Simulation summary

Within r2SCAN + SOC, HoSF (space group P4/nmm) is found to have an intrinsic carrier concentration at 900 K of 2.1e+15 cm⁻³.
Ag3Sc(AsO4)2 (space group C2/m, No. 12) was studied in r2SCAN + SOC (remark: The undoped crystal's own electrons and holes change the coefficient by 10 μV/K or more up to 10¹⁸ per cm³ at 900 K, and the second set's often at heavier doping and lower temperature too. Those values hang on the gap, and on giving electrons and holes the same relaxation time. r2SCAN usually makes a gap too narrow. HSE06 gives these bands a gap of 2.61 eV; The holes are so heavy that they may hop rather than move in bands, which the calculation assumes), where its intrinsic carrier concentration at 900 K equals 4e+16 cm⁻³.
Within HSE06 + SOC, the nickel phosphide NiP (space group Pbca, No. 61) is found to have an intrinsic carrier concentration at room temperature of 1.2e+21 cm⁻³, an intrinsic carrier concentration at 600 K of 1.3e+21 cm⁻³ and an intrinsic carrier concentration at 900 K of 1.5e+21 cm⁻³.
Within HSE06 + SOC, Cu2MgSn3S8 (space group R-3m) is found to have an intrinsic carrier concentration at 900 K of 3.9e+16 cm⁻³.
Within r2SCAN + SOC, the zirconium cobalt phosphide ZrCoP (space group Pnma, No. 62) (remark: The undoped crystal's own electrons and holes change the coefficient by 10 μV/K or more up to 10²¹ per cm³ at 300 K, up to 10²¹ at 600 K and up to 10²¹ at 900 K, and the second set's often at heavier doping and lower temperature too. Those values, of which some even have their sign reversed, hang on the overlap, and on giving electrons and holes the same relaxation time. r2SCAN can close a real gap. HSE06 gives these bands no gap) is found to have an intrinsic carrier concentration at room temperature of 1.9e+20 cm⁻³, an intrinsic carrier concentration at 600 K of 4.1e+20 cm⁻³ and an intrinsic carrier concentration at 900 K of 7.5e+20 cm⁻³.
Within r2SCAN + SOC, AgGaSeS (space group I212121) (remark: The undoped crystal's own electrons and holes change the coefficient by 10 μV/K or more up to 10¹⁸ per cm³ at 900 K, and the second set's often at heavier doping and lower temperature too. Those values hang on the gap, and on giving electrons and holes the same relaxation time. r2SCAN usually makes a gap too narrow. HSE06 gives these bands a gap of 1.83 eV) is found to have an intrinsic carrier concentration at 900 K of 2.4e+16 cm⁻³.
Within HSE06 + SOC, Ag2HgSiS4 (space group Pmn21) is found to have an intrinsic carrier concentration at 900 K of 1.3e+15 cm⁻³.
Within HSE06 + SOC, Bi3SbTe6 (space group P21/m, No. 11) is found to have an intrinsic carrier concentration at room temperature of 3.1e+15 cm⁻³, an intrinsic carrier concentration at 600 K of 1.2e+18 cm⁻³ and an intrinsic carrier concentration at 900 K of 1.1e+19 cm⁻³.
Within HSE06 + SOC, the zirconium iron platinum antimonide Zr2FePtSb2 (space group I-42d, No. 122) is found to have an intrinsic carrier concentration at 900 K of 4.5e+16 cm⁻³.
the silver cadmium indium selenide AgCd2InSe4 (space group I-42m, No. 121) was studied in r2SCAN + SOC (remark: The undoped crystal's own electrons and holes change the coefficient by 10 μV/K or more up to 10¹⁹ per cm³ at 900 K, and the second set's often at heavier doping and lower temperature too. Those values hang on the gap, and on giving electrons and holes the same relaxation time. r2SCAN usually makes a gap too narrow. HSE06 gives these bands a gap of 1.13 eV), where its intrinsic carrier concentration at 600 K equals 2.6e+16 cm⁻³ and its intrinsic carrier concentration at 900 K equals 4.5e+17 cm⁻³.
antiperovskite Mg3BiN was studied in r2SCAN + SOC (remark: The undoped crystal's own electrons and holes change the coefficient by 10 μV/K or more up to 10¹⁸ per cm³ at 900 K, and the second set's often at heavier doping and lower temperature too. Those values hang on the gap, and on giving electrons and holes the same relaxation time. r2SCAN usually makes a gap too narrow. HSE06 gives these bands a gap of 0.80 eV), where its intrinsic carrier concentration at 600 K equals 2.6e+16 cm⁻³ and its intrinsic carrier concentration at 900 K equals 5.2e+17 cm⁻³.
the potassium sulfide K2S3 (space group Cmc21, No. 36) was studied in r2SCAN + SOC, where its intrinsic carrier concentration at 900 K equals 1.9e+16 cm⁻³.
Within HSE06 + SOC, the zirconium aluminum carbide Zr2Al4C5 (space group R-3m, No. 166) is found to have an intrinsic carrier concentration at room temperature of 7.1e+20 cm⁻³, an intrinsic carrier concentration at 600 K of 7.6e+20 cm⁻³ and an intrinsic carrier concentration at 900 K of 8.4e+20 cm⁻³.
the strontium cadmium germanide SrCdGe (space group Pnma, No. 62) was studied in r2SCAN + SOC (remark: The undoped crystal's own electrons and holes change the coefficient by 10 μV/K or more up to 10²⁰ per cm³ at 300 K, up to 10²⁰ at 600 K and up to 10²¹ at 900 K, and the second set's often at heavier doping and lower temperature too. Those values, of which some even have their sign reversed, hang on the overlap, and on giving electrons and holes the same relaxation time. r2SCAN can close a real gap. HSE06 gives these bands no gap), where its intrinsic carrier concentration at room temperature equals 1.2e+20 cm⁻³, its intrinsic carrier concentration at 600 K equals 1.7e+20 cm⁻³ and its intrinsic carrier concentration at 900 K equals 2.4e+20 cm⁻³.
Within r2SCAN + SOC, chalcopyrite BeSnP2 is found to have an intrinsic carrier concentration at 600 K of 5.6e+14 cm⁻³ and an intrinsic carrier concentration at 900 K of 5.5e+16 cm⁻³.
the Na-Li-Sn compound NaLi5Sn4 (space group R3m, No. 160) was studied in HSE06 + SOC, where its intrinsic carrier concentration at room temperature equals 1.2e+21 cm⁻³, its intrinsic carrier concentration at 600 K equals 1.3e+21 cm⁻³ and its intrinsic carrier concentration at 900 K equals 1.3e+21 cm⁻³.
Ag3PO4 (space group Pmn21, No. 31) was studied in r2SCAN + SOC (remark: The undoped crystal's own electrons and holes change the coefficient by 10 μV/K or more up to 10¹⁹ per cm³ at 600 K and up to 10²⁰ at 900 K, and the second set's often at heavier doping and lower temperature too. Those values, of which some even have their sign reversed, hang on the gap, and on giving electrons and holes the same relaxation time. r2SCAN usually makes a gap too narrow. HSE06 gives these bands a gap of 1.85 eV), where its intrinsic carrier concentration at 600 K equals 3e+17 cm⁻³ and its intrinsic carrier concentration at 900 K equals 4.6e+18 cm⁻³.
the indium telluride In2Te3 (space group I41md, No. 109) was studied in r2SCAN + SOC, where its intrinsic carrier concentration at 900 K equals 2.9e+16 cm⁻³.
Within HSE06 + SOC, half-Heusler HfPdSn is found to have an intrinsic carrier concentration at room temperature of 8.3e+14 cm⁻³, an intrinsic carrier concentration at 600 K of 5.5e+17 cm⁻³ and an intrinsic carrier concentration at 900 K of 6.2e+18 cm⁻³.
MgSb4Te7 (space group P-3m1, No. 164) was studied in r2SCAN + SOC (remark: The undoped crystal's own electrons and holes change the coefficient by 10 μV/K or more up to 10¹⁸ per cm³ at 300 K, up to 10¹⁹ at 600 K and up to 10²⁰ at 900 K, and the second set's often at heavier doping and lower temperature too. Those values, of which some even have their sign reversed, hang on the gap, and on giving electrons and holes the same relaxation time. r2SCAN can close a real gap. HSE06 gives these bands a gap of 0.12 eV), where its intrinsic carrier concentration at room temperature equals 6.1e+17 cm⁻³, its intrinsic carrier concentration at 600 K equals 4.3e+18 cm⁻³ and its intrinsic carrier concentration at 900 K equals 1.4e+19 cm⁻³.
AgInGeSe4 (space group I-4, No. 82) was studied in r2SCAN + SOC, where its intrinsic carrier concentration at 900 K equals 1.8e+16 cm⁻³.
beta-HgS (space group F-43m, No. 216) was studied in r2SCAN + SOC (remark: The undoped crystal's own electrons and holes change the coefficient by 10 μV/K or more up to 10¹⁹ per cm³ at 300 K, up to 10²⁰ at 600 K and up to 10²⁰ at 900 K, and the second set's often at heavier doping and lower temperature too. Those values, of which some even have their sign reversed, hang on the gap, and on giving electrons and holes the same relaxation time. r2SCAN usually makes a gap too narrow. HSE06 gives these bands a gap of 0.37 eV), where its intrinsic carrier concentration at room temperature equals 1.6e+18 cm⁻³, its intrinsic carrier concentration at 600 K equals 6.5e+18 cm⁻³ and its intrinsic carrier concentration at 900 K equals 1.5e+19 cm⁻³.
CdIn2GeAs4 (space group I-42m, No. 121) was studied in r2SCAN + SOC (remark: The undoped crystal's own electrons and holes change the coefficient by 10 μV/K or more up to 10¹⁸ per cm³ at 300 K, up to 10¹⁹ at 600 K and up to 10¹⁹ at 900 K, and the second set's often at heavier doping and lower temperature too. Those values, of which some even have their sign reversed, hang on the gap, and on giving electrons and holes the same relaxation time. r2SCAN usually makes a gap too narrow. HSE06 gives these bands a gap of 0.44 eV), where its intrinsic carrier concentration at room temperature equals 8.1e+16 cm⁻³, its intrinsic carrier concentration at 600 K equals 7.9e+17 cm⁻³ and its intrinsic carrier concentration at 900 K equals 2.7e+18 cm⁻³.
Within r2SCAN + SOC, RuAsP (space group Pmn21) (remark: The undoped crystal's own electrons and holes change the coefficient by 10 μV/K or more up to 10¹⁹ per cm³ at 600 K and up to 10²⁰ at 900 K, and the second set's often at heavier doping and lower temperature too. Those values hang on the gap, and on giving electrons and holes the same relaxation time. r2SCAN usually makes a gap too narrow. HSE06 gives these bands a gap of 0.95 eV) is found to have an intrinsic carrier concentration at room temperature of 3.9e+15 cm⁻³, an intrinsic carrier concentration at 600 K of 1.2e+18 cm⁻³ and an intrinsic carrier concentration at 900 K of 1.2e+19 cm⁻³.